formula; symmetry; functional; result
orthorhombic MgGe₂O₅; Cmcm; SevenNet-l3i5 (machine-learned potential); "unit cell volume 354.0 Å³; number of formula units Z 4"
CaCoNiGe2; P42/mmc; MACE-MPA-0 (machine-learned potential); unit cell volume (10 atoms) 165.0 Å³
CsCl-type LaZn; Pm-3m; PBE+D3(BJ); "unit cell volume 50.73 Å³; number of formula units Z 1"
monoclinic Cd₃Sc₃Sb₃SeS₂; Cm; HSE06 hybrid DFT; "unit cell volume 745.6 Å³; number of atoms in the cell 24"